Simulation summary

According to PBEsol, ScLiO₂ (#194) has a heat of formation of -2.92 eV per atom.
When InPO4·2H2O (P21/c) is measured, the density is 3.294 g/cm³ (β, monoclinic, calculated from X-ray cell). At the r2SCAN level, InPO4·2H2O (P21/c) shows a G of 29.5 GPa, a Young's modulus of 75.5 GPa, a Poisson's ratio of 0.28, a density ρ of 3.30 g/cc, an inverse volume compressibility of 54.5 GPa and a universal anisotropy of 0.96.
At the HSE06 level, a neutral Ge vacancy (site 2 of 2) in ordered Hf₀.₅Ti₀.₅GeO₄ (#3) (24-atom cell) shows a calculated widest DOS gap near the Fermi level EF of 1.661 eV, a calculated HOMO-LUMO energy gap ΔEHL of 1.279 eV, a total spin magnetic moment of the cell of 4 μ_B and a largest atomic spin magnetic moment of 0.808 μ_B.
According to r2SCAN, ZnV₃O₈ (#1) has a ΔE_hull of 57 meV/atom, a cohesive energy (E_coh) of 5.54 eV per atom and a density ρ of 4.18 g/cc.
At the r2SCAN with HSE06 band edges level, an interstitial H atom in zircon-type YVO₄ (in the growth that favours it most) shows a formation energy in the +1 charge state with the Fermi level at the valence band maximum of -2.07 eV, a formation energy in the 0 charge state with the Fermi level at the valence band maximum of 1.44 eV and a formation energy in the -1 charge state with the Fermi level at the valence band maximum of 6.45 eV.
At the r2SCAN+rVV10 level, ordered Ga₀.₅Al₀.₅PS₄ (#16) shows a single-crystal elastic constant C44 of 5.6 GPa, a single-crystal elastic constant C55 of 6.2 GPa and a single-crystal elastic constant C66 of 0.0 GPa.
According to r2SCAN+U+rVV10 shifted to the HSE06 gap, Li₂MnBr₅ (#8) has a calculated energy difference ΔE (absorption onset minus band gap) of 0.28 eV, a direct absorption edge (α = 10 μm⁻¹) of 2.04 eV and a limiting efficiency of a 0.5-micrometre-thick solar cell based on the direct absorption spectrum of 22.6 %.
According to r2SCAN, CrUS3 (Pnma) has a N(EF) with SOC of 0.56 per eV per atom.
According to r2SCAN+rVV10, TlSbTe₂(0001) covered by Ge₂Sb₂Te₅(0001) has a work of separation of 0.36 J/m2 and a smallest cross-interface atomic separation of 3.35 angstrom.
At the PBEsol level, Tl3BiTe4 (I4/mmm) (remark: without LO-TO splitting) shows an ω_max(Γ) of 102 cm-1.
According to r2SCAN, LuSc₂S₄ (#12) has a N(E) within ~0.2 eV of EF of 0.295 states/eV per atom.
At the r2SCAN+rVV10 level, Hf₀.₆₁Nb₀.₃₄Si₀.₀₅O₂.₁₇ glass (remark: a learned potential made the glass; this method failed its lab check; its conductivities tend to be low) shows an Allen–Feldman thermal conductivity κAF at T = 600 K of 0.899 W/m·K.
At the r2SCAN+rVV10 level, BaPb₃I₈ (#166) shows a band center ε_5p − E_VBM of occupied I states of -1.33 eV.
At the r2SCAN level, the (110) surface plane of zinc-blende BeSe (#216) (terminated by BeSe over BeSe) shows a calculated surface bandgap Eg of 2.83 eV.
According to r2SCAN, Sr₂RhZn₃ (#25) has an incompressibility of 47 GPa.
At the r2SCAN level, In₂Al₅P₆As (#160) (-0.75% biaxial strain in the (11-20) plane) shows a volume per atom of 22.0 A^3/atom.